DFT results

a-Si₀.₅₁H₀.₄₉ (mass density 1.760 g cm⁻³) by r²SCAN+rVV10 (remark: a learned potential made the glass) -> electronic dielectric constant 7.43, ε_static 9.12
rhombohedral AgAl (space group R3̄m) by r2SCAN meta-GGA -> reflectivity (450 nm) 78 %, reflectivity (550 nm) 78 %, reflectivity (633 nm) 79 %, reflectivity (650 nm) 80 %